Calculated properties

With r2SCAN+rVV10, we obtain for ZrTiMoO7 [P21/c] a shear modulus of 40 GPa and a Young's modulus of 104 GPa. With r2SCAN+rVV10, we obtain for rhombohedral copper tantalum oxide (CuTaO3) [R-3c, No. 167] a shear modulus of 72 GPa and a Young's modulus of 197 GPa. Calculations on Pr3Nb2N6 [I4/mmm] with r2SCAN meta-GGA yield a shear modulus of 84.2 GPa and a Young's modulus of 217 GPa. With r2SCAN meta-GGA, we obtain for trigonal Na6OTe2 [P-3m1, No. 164] a shear modulus of 17 GPa and a Young's modulus of 42 GPa. Calculations on cubic Ni-Pd-Au compound Ni4PdAu [F-43m, No. 216] with r2SCAN meta-GGA yield a shear modulus of 74.9 GPa, a Young's modulus of 199 GPa, a Poisson ratio of 0.33, a density of 12 g/cm³, a hydrostatic bulk modulus of 195 GPa and a universal anisotropy index of 0.18. Calculations on rhombohedral KAl2Sb2O6F [R32, No. 155] with r2SCAN meta-GGA yield a shear modulus of 13.8 GPa and a Young's modulus of 36 GPa. With r2SCAN meta-GGA, we obtain for ScVN2 [P63/mmc] a shear modulus of 197 GPa, a Young's modulus of 477 GPa, a Poisson ratio of 0.21, a density of 5.31 g/cm³, a hydrostatic bulk modulus of 272 GPa and a universal anisotropy index of 0.06. Calculations on Pd2Se3S [C2/m] with r2SCAN+rVV10 yield a shear modulus of 28.1 GPa, a Young's modulus of 72.9 GPa, a Poisson ratio of 0.30, a density of 6.92 g/cm³, a hydrostatic bulk modulus of 49.4 GPa and a universal anisotropy index of 2.8. With r2SCAN meta-GGA, we obtain for trigonal Ba8LaZn3Ta6O27 [P-31m, No. 162] a shear modulus of 70 GPa and a Young's modulus of 184 GPa. With r2SCAN+rVV10, we obtain for Ba7As3 [P63mc] a shear modulus of 11.7 GPa, a Young's modulus of 29.4 GPa, a Poisson ratio of 0.25, a density of 4.66 g/cm³, a hydrostatic bulk modulus of 19.5 GPa and a universal anisotropy index of 0.16. With r2SCAN meta-GGA, we obtain for Nb5Mo4Al [P4/mmm] a shear modulus of 76.1 GPa, a Young's modulus of 203 GPa, a Poisson ratio of 0.33, a density of 8.68 g/cm³, a hydrostatic bulk modulus of 204 GPa and a universal anisotropy index of 0.32. Calculations on orthorhombic calcium gold germanide (Ca2Au3Ge) [Pmm2, No. 25] with r2SCAN meta-GGA yield a shear modulus of 26.9 GPa, a Young's modulus of 71.2 GPa, a Poisson ratio of 0.32, a density of 9.33 g/cm³, a hydrostatic bulk modulus of 57.8 GPa and a universal anisotropy index of 0.77.